Simulation summary

Compound & Space group & Theory & Remark & Result \\
\hline
PbAu2O4 & I41/a & r²SCAN & - & unit cell volume (28 atoms) 401.5 Å³; volume per atom 14.34 Å³ \\
cubic Mo$_{3}$Rh & Pm$\bar{3}$n & PBEsol & - & unit cell volume (Z = 2) 119.8 Å³ \\
triclinic Sr$_{2}$CaTi$_{3}$O$_{9}$ & P1 & r²SCAN & - & unit cell volume (60 atoms) 703.8 Å³ \\
Li2CrF4 & C2/m & r²SCAN+U & - & unit cell volume (Z = 2) 155.3 Å³; volume per atom 11.09 Å³ \\
tetragonal NbMoAl$_{2}$ & P4mm & HSE06 & - & unit cell volume (Z = 1) 64.75 Å³; volume per atom 16.19 Å³ \\
Mo & - & PBE & - & unit cell volume 31.61 Å³; number of atoms in the cell 2 \\
monoclinic Ba$_{6}$IrS$_{2}$Br$_{3}$ & C2/m & r²SCAN+rVV10 & - & unit cell volume 842.6 Å³; number of atoms in the cell 24 \\
trigonal As$_{2}$GaN$_{3}$ & P3m1 & r²SCAN & - & unit cell volume 196.0 Å³; number of formula units Z 2 \\
CsCl-type CoFe & - & r²SCAN & - & unit cell volume 22.89 Å³; number of atoms in the cell 2 \\
Hf2ZrSnSe8 & C2/m & r²SCAN+rVV10 & - & unit cell volume (24 atoms) 629.9 Å³; volume per atom 26.25 Å³ \\
orthorhombic Lu$_{2}$S$_{3}$ & Pnma & HSE06 & - & unit cell volume 409.2 Å³; number of formula units Z 4 \\
Pt3PdCo4 & P4mm & EAM (force field) & - & unit cell volume (Z = 1) 103.4 Å³ \\
orthorhombic CaVO$_{3}$ & Pnma & r²SCAN & - & unit cell volume 213.2 Å³; number of formula units Z 4 \\
monoclinic C$_{2}$H$_{5}$Cl & P2$_{1}$/c & r²SCAN+D3(BJ) & - & unit cell volume (Z = 4) 325.6 Å³; volume per atom 10.17 Å³ \\
trigonal MgZn$_{3}$S$_{4}$ & P3m1 & r²SCAN+D3(BJ)-ATM & - & unit cell volume 160.7 Å³; number of formula units Z 1; volume per atom 20.09 Å³ \\
monoclinic HfGeO$_{4}$ & C2/m & SevenNet-0+D3(BJ) (machine-learned potential) & - & unit cell volume (Z = 4) 309.4 Å³ \\
rhombohedral Ca$_{2}$O & R$\bar{3}$m & LDA & - & unit cell volume (hexagonal axes) 180.6 Å³; number of formula units Z 3 \\
Hf2Ti3CN4 & R3m & PBE & - & unit cell volume (hexagonal axes) 318.4 Å³; number of formula units Z 3; volume per atom 10.61 Å³ \\
monoclinic Hg$_{3}$BiClI$_{2}$ & Pm & B1WC & - & unit cell volume (Z = 1) 253.4 Å³ \\
trigonal In(OH)$_{3}$ & P31m & r²SCAN+rVV10 & - & unit cell volume (14 atoms) 137.5 Å³ \\
CdCl2-type NiCl$_{2}$ & - & BLYP & it relaxed far from the starting structure & unit cell volume (hexagonal axes, 9 atoms) 340.2 Å³ \\
Laves phase CsBi$_{2}$ & Fd$\bar{3}$m & r²SCAN & - & unit cell volume (24 atoms) 938.2 Å³ \\
orthorhombic NbMoRuPt & Ama2 & SG4 & - & unit cell volume 244.3 Å³; number of atoms in the cell 16 \\
tetragonal Zr$_{2}$CN & P4/mmm & PBEsol & - & unit cell volume (4 atoms) 49.10 Å³ \\
monoclinic Ba$_{2}$Ag$_{5}$BiTe$_{6}$ & C2/m & r²SCAN+rVV10 & - & unit cell volume (28 atoms) 845.6 Å³; volume per atom 30.20 Å³ \\
Fe6AlPN2 & I-42m & PBE & - & unit cell volume 203.9 Å³; number of atoms in the cell 20; volume per atom 10.20 Å³ \\
trigonal TaMo$_{3}$Se$_{6}$Te$_{2}$ & P3m1 & rev-vdW-DF2 & - & unit cell volume (Z = 1) 264.0 Å³ \\
monoclinic ScPt$_{2}$Si$_{2}$ & C2/m & SOGGA11 & - & unit cell volume (Z = 2) 167.8 Å³ \\
ilmenite-type ZnSiO$_{3}$ & - & PBE & - & unit cell volume (hexagonal axes, Z = 6) 280.4 Å³ \\
trigonal Mg$_{2}$Hg$_{2}$Se$_{3}$Te & P3m1 & PET-MAD-S 1.6 (machine-learned potential) & - & unit cell volume 237.8 Å³; number of atoms in the cell 8 \\
La3GeSi & Pmmn & r²SCAN & - & unit cell volume 285.1 Å³; number of formula units Z 2; volume per atom 28.51 Å³ \\
tetragonal CuCd$_{2}$GaTe$_{4}$ & I$\bar{4}$2m & B3LYP & - & unit cell volume 529.4 Å³; number of atoms in the cell 16 \\